Simulation summary

Q: What does r2SCAN give for the (10-11) facet of Ru-Pt compound Ru2Pt3 (#166) (terminated by half a layer of Pt, with Ru, Pt and Pt beneath)?
A: The displacement of surface platinum atoms away from the middle of the slab is -0.19 Å.

Task: estimate the r2SCAN result for RbSbBrF3(010) (#2) (F-terminated, with Sb beneath).
Answer: displacement of surface fluorine atoms away from the middle of the slab -0.20 Å